Calculated properties

Crystal  Symmetry  Functional  Remark  Result
half-Heusler ZrCoSb  -  r²SCAN  -  vibrational entropy (50 K) 5.4 J/(mol K); vibrational entropy (100 K) 25.2 J/(mol K); vibrational entropy (200 K) 63.3 J/(mol K); vibrational entropy (298 K) 90.3 J/(mol K); vibrational entropy (600 K) 140.4 J/(mol K); vibrational entropy (1000 K) 178.2 J/(mol K)
amorphous Hf62Al27La11 oxide  -  r2SCAN+rVV10  a learned potential made the glass  vibrational entropy at 300 K 2.31 k_B per atom; zero-point energy 71.5 meV/atom
tetragonal Ta₄WCr  P4/mmm, No. 123  PBEsol+DMFT  -  electronic heat capacity coefficient γ 16.710 mJ/(mol K²)
tetragonal NbCuAuZn  P4mm, No. 99  r²SCAN  -  energy above hull 67 meV/atom; cohesive energy 3.92 eV/atom; states at Fermi level 0.66 per eV per atom; unenhanced Sommerfeld coefficient 6.20 mJ/(mol K²); density 11.56 g/cm³; formation energy with spin-orbit coupling -0.128 eV/atom